With r2SCAN+rVV10, we obtain for B3N3H3F3 [R-3c] a V/N of 10.0 Å^3/atom. Calculations on substitutional Si on the Ga/In site at the TiN(001)/In0.5Ga0.5As(001) interface (0.72×10¹⁴ per cm²) with r2SCAN (remark: a nearly equal site gives another shift; the Fermi level reaches a band edge; an idealized interface; this method failed its lab check on Si and Ge) yield a ΔΦ_Bn (doped − undoped) of -0.37 eV.